We ran r2SCAN on CaI2 in Pbca and found that its cell volume V is 1022 Å³ and its number of atoms in the cell is 24.
We ran PET-OMat-S (machine-learned potential) on LuAlN2 in I4_1/amd and found that its cell volume V is 180.0 Å³, its number of formula units Z is 4 and its volume per atom is 11.25 Å³.
When CuSi2P3 in Cc is calculated with r2SCAN+rVV10, the cell volume V (Z = 4) is 425.0 Å³.
We ran r2SCAN+rVV10 on Cd2Cl3 in C2/m and found that its cell volume V is 522.6 Å³, its number of atoms in the cell is 20 and its volume per atom is 26.13 Å³.
We ran PBE on FeB-type HfSi and found that its cell volume V is 137.4 Å³ and its number of atoms in the cell is 8.
When Sr2Ir4ZnSb3 in P-4m2 is calculated with r2SCAN, the cell volume V (Z = 1) is 211.2 Å³.
When AcCuSeO6 in P312 is calculated with r2SCAN+rVV10, the cell volume V is 115.9 Å³, the number of atoms in the cell is 9 and the volume per atom is 12.88 Å³.
We ran PBEsol on GeSiCSn in R3m and found that its cell volume V (hexagonal axes, Z = 3) is 221.0 Å³.
We ran PBE on NaBiSn2O6 in P4mm and found that its cell volume V (10 atoms) is 149.3 Å³.
When TeSe2 in C2 is calculated with rVV10, the cell volume V is 175.4 Å³ and the number of atoms in the cell is 6.
We ran r2SCAN+SOC on Ta2Ge in I4/mcm and found that its cell volume V (12 atoms) is 200.7 Å³.
We ran PBE on LiAgAu2 in F222 and found that its cell volume V is 273.3 Å³, its number of atoms in the cell is 16 and its volume per atom is 17.08 Å³.
We ran r2SCAN+rVV10 on AgBiS2 in Fd-3m and found that its cell volume V (64 atoms) is 1405 Å³ and its volume per atom is 21.95 Å³.
When TiNbRu2 in P4/mmm is calculated with PBEsol, the cell volume V (4 atoms) is 58.98 Å³ and the volume per atom is 14.75 Å³.
We ran r2SCAN+D3(BJ) on TiSn2Se6 in P-31m and found that its cell volume V (9 atoms) is 226.3 Å³.
When Si4Ge3Sn in Pm is calculated with GFN1-xTB (tight binding), the cell volume V is 189.9 Å³ and the number of formula units Z is 1.
When B1 BaTe is calculated with r2SCAN, the cell volume V (Z = 4) is 354.6 Å³ and the volume per atom is 44.32 Å³.
We ran PBEsol on LiNbP3O10H in C2 and found that its cell volume V is 521.8 Å³ and its number of formula units Z is 2.
When CaNiO3 in P63mc is calculated with PET-OMAD-S (machine-learned potential), the cell volume V is 110.8 Å³ and the number of atoms in the cell is 10.
When Li3Sr3Ni4N4 in Immm is calculated with r2SCAN, the cell volume V is 466.2 Å³ and the number of formula units Z is 2.
We ran r2SCAN+U on BaLaMnO4 in I4mm and found that its cell volume V (Z = 2) is 202.2 Å³.
We ran PET-OMat-S+D3(BJ) (machine-learned potential) on CdHg5S4Se2 in P1 and found that its cell volume V is 291.3 Å³ and its number of atoms in the cell is 12.
We ran PET-OMat-S (machine-learned potential) on CoRu3Ni2Si3 in I-4m2 and found that its cell volume V is 251.3 Å³, its number of atoms in the cell is 18 and its volume per atom is 13.96 Å³.
When CsLiSnCl6 in P312 is calculated with PBEsol, the cell volume V (Z = 1) is 283.0 Å³.
We ran HSE06 on ordered ZnSe0.125Te0.875 in Pmm2 and found that its cell volume V (16 atoms) is 452.0 Å³.
We ran r2SCAN on TaPtGa in P6_3/mmc and found that its cell volume V is 94.30 Å³ and its number of atoms in the cell is 6.
When RhSn2 in I4/mcm is calculated with PBEsol, the cell volume V (12 atoms) is 232.3 Å³ and the volume per atom is 19.36 Å³.
We ran r2SCAN on antifluorite Mg2C and found that its cell volume V is 159.4 Å³, its number of atoms in the cell is 12 and its volume per atom is 13.29 Å³.
When Ta3Pb in I-42m is calculated with r2SCAN, the cell volume V (32 atoms) is 641.2 Å³ and the volume per atom is 20.04 Å³.
We ran HSE06 on Y2SbTe in C2/m and found that its cell volume V (Z = 2) is 233.5 Å³.
We ran PBE on ilmenite-type NaNbO3 in R-3 and found that its cell volume V (hexagonal axes, 30 atoms) is 398.0 Å³ and its volume per atom is 13.27 Å³.
When WAl in P4/nmm is calculated with TPSS, the cell volume V (4 atoms) is 61.06 Å³.